Computed values

DFT-r2SCAN run on calcite-type GaBO3 (R-3c) finished: CV,m at 50 K = 4.5 J/(mol K), CV,m at 100 K = 22.0 J/(mol K), CV,m at 200 K = 54.5 J/(mol K), CV,m at 298 K = 75.0 J/(mol K), CV,m at 600 K = 104.5 J/(mol K), CV,m at 1000 K = 116.0 J/(mol K)
DFT-r2SCAN run on LiN3 (lithium azide) (No. 12) finished: CV,m at 50 K = 10.0 J/(mol K), CV,m at 100 K = 32.8 J/(mol K), CV,m at 200 K = 57.2 J/(mol K), CV,m at 298 K = 68.0 J/(mol K), CV,m at 600 K = 83.2 J/(mol K), CV,m at 1000 K = 91.2 J/(mol K)
DFT-r2SCAN run on Y2(CN2)3 (yttrium cyanamide) (No. 167) finished: CV,m at 50 K = 33 J/(mol K), CV,m at 100 K = 85 J/(mol K), CV,m at 200 K = 147 J/(mol K), CV,m at 298 K = 179 J/(mol K), CV,m at 600 K = 226 J/(mol K), CV,m at 1000 K = 250 J/(mol K)
r2SCAN+U run on Ba2LaWO6 (No. 12) finished: CV,m at 50 K = 61 J/(mol K), CV,m at 100 K = 121 J/(mol K), CV,m at 200 K = 184 J/(mol K), CV,m at 298 K = 212 J/(mol K), CV,m at 600 K = 238 J/(mol K), CV,m at 1000 K = 245 J/(mol K)
DFT-r2SCAN run on (H3O)LiSO4 (No. 33) finished: CV,m at 50 K = 24 J/(mol K), CV,m at 100 K = 54 J/(mol K), CV,m at 200 K = 96 J/(mol K), CV,m at 298 K = 127 J/(mol K), CV,m at 600 K = 182 J/(mol K), CV,m at 1000 K = 212 J/(mol K)
r2SCAN+U run on MgVF6 (No. 2) finished: CV,m at 50 K = 25.6 J/(mol K), CV,m at 100 K = 72.0 J/(mol K), CV,m at 200 K = 132.0 J/(mol K), CV,m at 298 K = 160.8 J/(mol K), CV,m at 600 K = 188.0 J/(mol K), CV,m at 1000 K = 195.2 J/(mol K)
r2SCAN+rVV10 run on Sr2AuP (No. 11) finished: CV,m at 50 K = 46.4 J/(mol K), CV,m at 100 K = 77.6 J/(mol K), CV,m at 200 K = 93.2 J/(mol K), CV,m at 298 K = 96.8 J/(mol K), CV,m at 600 K = 98.8 J/(mol K), CV,m at 1000 K = 99.6 J/(mol K)
r2SCAN+rVV10 run on CsSbS2 (No. 14) finished: CV,m at 50 K = 48.4 J/(mol K), CV,m at 100 K = 71.6 J/(mol K), CV,m at 200 K = 89.2 J/(mol K), CV,m at 298 K = 94.4 J/(mol K), CV,m at 600 K = 98.4 J/(mol K), CV,m at 1000 K = 99.2 J/(mol K)